DFT results

Calculations on In2K2MnO6 (C2/m, monoclinic) with r2SCAN+U yield a hole mass (along b) of 1.7 m_e, a hole mass (at 20° from the normal to the bc plane) of 8.5 m_e and a hole mass (at 13° from [10−1]) of 17 m_e.

With r²SCAN, we obtain for H2NPa (Pmmn, orthorhombic) a hole mass (along a) of 0.30 m_e, a hole mass (along b) of 0.33 m_e and a hole mass (along c) of 1.0 m_e.

With r²SCAN, we obtain for GdKO8Se2 (P-3m1, trigonal) a hole mass (in the ab plane) of 8.9 m_e and a hole mass (along c) of 7.8 m_e.

Calculations on BaBr6KLa (P-31c, trigonal) with r2SCAN+rVV10 yield a hole mass (in the ab plane) of 9.6 m_e and a hole mass (along c) of 1.9 m_e.

Calculations on AsO4PbRb (P21/m, monoclinic) with r²SCAN yield a hole mass (along b) of 2.8 m_e and a hole mass (along a) of 3.8 m_e.

With r²SCAN, we obtain for Cs2CO3 (P63/mmc) a hole mass (in the ab plane) of 9.7 m_e and a hole mass (along c) of 24 m_e.

With r2SCAN+rVV10, we obtain for AtCl2Fr (R-3m, rhombohedral) a hole mass (in the ab plane) of 2.2 m_e and a hole mass (along c) of 0.91 m_e.

With r2SCAN+rVV10, we obtain for Cs4SeS (P4/mmm) a hole mass (in the ab plane) of 2.6 m_e and a hole mass (along c) of 3.0 m_e.

Calculations on GaKOS (Pmc21, orthorhombic) with r²SCAN yield a hole mass (along c) of 0.93 m_e, a hole mass (along a) of 1.8 m_e and a hole mass (along b) of 3.0 m_e.

Calculations on Br4GaK2Na (P2/m, monoclinic) with r2SCAN+rVV10 yield a hole mass (at 8° from c) of 1.6 m_e, a hole mass (along b) of 4.5 m_e and a hole mass (at 8° from the normal to the bc plane) of 10 m_e.

Calculations on Li7Cu2N3 (R-3m) with r²SCAN yield a hole mass (in the ab plane) of 2.3 m_e and a hole mass (along c) of 1.2 m_e.

Calculations on Cs3NaNp3S8 (R-3m, rhombohedral) with r2SCAN+rVV10 yield a hole mass (in the ab plane) of 3.2 m_e and a hole mass (along c) of 17 m_e.

Calculations on HHoOS (P21/m, monoclinic) with r²SCAN yield a hole mass (along b) of 0.52 m_e, a hole mass (at 3° from a) of 1.2 m_e and a hole mass (at 3° from the normal to the ab plane) of 7.7 m_e.

With r²SCAN, we obtain for Li2SbSe4Sm (P2/m, monoclinic) a hole mass (at 18° from c) of 0.16 m_e, a hole mass (at 18° from the normal to the bc plane) of 0.54 m_e and a hole mass (along b) of 0.83 m_e.

With r2SCAN+rVV10, we obtain for C4H16Br6N2Sn (Pnnm) a hole mass (along c) of 0.61 m_e and a hole mass (along a) of 28 m_e.

With r2SCAN+rVV10, we obtain for AgCl8Cs4Rb3 (C2/m, monoclinic) a hole mass (along b) of 5.1 m_e and a hole mass (along c) of 5.7 m_e.

With r²SCAN, we obtain for Ba2Sr2Y2Cu6O13 (Fmm2) a hole mass (along a) of 0.46 m_e and a hole mass (along b) of 0.48 m_e.

Calculations on wurtzite-stannite CdCu2Se4Si with r²SCAN yield a hole mass (along a) of 0.40 m_e, a hole mass (along c) of 1.8 m_e and a hole mass (along b) of 1.9 m_e.

With r2SCAN+rVV10, we obtain for Ca2Se3Sn (Immm, orthorhombic) a hole mass (along b) of 0.11 m_e, a hole mass (along c) of 1.3 m_e and a hole mass (along a) of 4.4 m_e.

Calculations on LaCuMgS3 (P21/m) with r²SCAN yield a hole mass (along b) of 0.61 m_e and a hole mass (at 2° from a) of 5.8 m_e.

Calculations on CeNd2Rb2Se6 (C2/m, monoclinic) with r2SCAN+rVV10 yield a hole mass (along a) of 1.1 m_e, a hole mass (along b) of 1.4 m_e and a hole mass (normal to the ab plane) of 5.7 m_e.

Calculations on GaO3Y (C2/c, monoclinic) with r²SCAN yield a hole mass (at 13° from [10−1]) of 1.4 m_e, a hole mass (along b) of 3.7 m_e and a hole mass (at 20° from [101]) of 5.2 m_e.

Calculations on CsLiHfSe3 (Cmcm) with r2SCAN+rVV10 yield a hole mass (along a) of 0.21 m_e, a hole mass (along c) of 0.59 m_e and a hole mass (along b) of 5.9 m_e.

Calculations on Ba2PrPaO6 (P21/c) with r²SCAN yield a hole mass (along b) of 1.7 m_e, a hole mass (at 3° from a) of 1.8 m_e and a hole mass (at 3° from the normal to the ab plane) of 2.3 m_e.